First-principles data

According to PBE+D3, AlGa2As3 in Imm2 has a conventional cell volume of 279.2 Å³ and a number of atoms in the cell of 12. At the SevenNet-l3i5 (machine-learned potential) level, Hg4Se3Te in P3m1 shows a conventional cell volume of 259.8 Å³ and a number of atoms in the cell of 8. According to r²SCAN, α-Sn in Fd-3m has a conventional cell volume (8 atoms) of 283.1 Å³. According to r2SCAN+D3(BJ), V2LiNaS4 in P-3m1 has a conventional cell volume (8 atoms) of 120.1 Å³. According to r²SCAN, perovskite KZnF3 in Pm-3m has a conventional cell volume of 66.45 Å³ and a number of atoms in the cell of 5. At the PET-OMat-S (machine-learned potential) level, bcc V shows a conventional cell volume (2 atoms) of 26.87 Å³ and a volume per atom of 13.43 Å³. At the r²SCAN level, Ga2ZnTi in P4/mmm shows a conventional cell volume of 59.36 Å³ and a number of atoms in the cell of 4. According to r2SCAN+SOC, Mg2K2AsSb in P4mm has a conventional cell volume (6 atoms) of 176.0 Å³ and a volume per atom of 29.33 Å³. At the DFT-LDA level, In2Sb2S3Te3 in R-3m shows a conventional cell volume (hexagonal axes) of 761.8 Å³ and a number of atoms in the cell of 30. According to r²SCAN, Ba2GaO3 in P21/c has a conventional cell volume (48 atoms) of 927.8 Å³. At the TM level, Ni6SiSb in P4/mmm shows a conventional cell volume (8 atoms) of 90.89 Å³. At the r²SCAN level, Al2Ni2CoTi in Amm2 shows a conventional cell volume (12 atoms) of 148.0 Å³.